Computed values

Q: What does DFT-r2SCAN give for Co₂AlGe₂ (P3̄m1, no. 164)?
A: The resistivity times mean free path along worst axis is 22.6 ×10⁻¹⁶ Ω m².

Q: What does r²SCAN+rVV10 with HSE06 band edges give for SnSe(100) [Pnma] on trigonal Te(101̄0)?
A: The valence offset (film less substrate) is 0.01 eV and the conduction offset (film less substrate) is 0.58 eV.

Q: What does PBEsol+D3(BJ) give for a Lu dopant on an In site in NaCl-type InTe (sublattice concentration 1/16)?
A: The density of states within about 0.4 eV of the Fermi level is 0.447 states/eV per atom.

Task: estimate the DFT-r2SCAN result for BaNb2O6 (C2221).
Answer: strongest Raman line 647 cm-1, strongest Raman line percent of area 23, strongest Raman line efficiency 1100 ×10⁻⁹ per cm per sr, total Raman efficiency 4900 ×10⁻⁹ per cm per sr and mean electronic permittivity 4.88

Q: What does DFT-PBEsol give for the (110) surface of Li2BrI (I-42d) (4.3 Å film) (remark: doubtful: this method may have relaxed the cell to another structure than the given one)?
A: The theoretical band gap is 4.62 eV.

Q: What does DFT-r2SCAN give for Ca₂LaZn (I4/mmm, no. 139)?
A: The mean Bader basin volume (Ca) is 23.3 Å³, the mean Bader basin volume (La) is 37.5 Å³ and the mean Bader basin volume (Zn) is 46.5 Å³.

Q: What does DFT-r2SCAN give for HfPt₁₂In₃ (P4/mmm, no. 123)?
A: The interband ε2 (3 eV) is 17 and the interband ε2 (5 eV) is 7.9.

Task: estimate the DFT-r2SCAN result for K₂Tl₄O₇ (P3̄1m, no. 162).
Answer: electrons per atom (filled shells, O 2p) 5.0 and band centre from the valence band top (filled shells, O 2p) -1.67 eV

Task: estimate the DFT-r2SCAN result for Mg₂Ag₃Al (Cmcm, no. 63).
Answer: unscreened plasma energy of free electrons 7.12 eV, least unscreened plasma energy over polarisations 6.71 eV, lowest plasmon 10.80 eV, plasmonic quality −ε1/ε2 at 633 nm 0.19, sunlight absorbed by an opaque piece 27 % and daylight through a 10 nm film 17 %

Task: estimate the DFT-r2SCAN result for NbNiP₈ (P3̄1c, no. 163).
Answer: magnetisation 0.048 T and spin polarisation at Fermi level -16 %

Q: What does r²SCAN with HSE06's shift give for Te₀.₆₄Ge₀.₂₂Si₀.₁₄ glass (remark: a learned potential made the glass)?
A: The refractive index at 1550 nm is 3.585.

Q: What does SevenNet-0 (machine-learned potential) give for Mn₈CoNi₃Al₄ (P4̄3m, no. 215) (-0.8% axial strain in the [110] direction)?
A: The volume is 12.0 Å³/atom.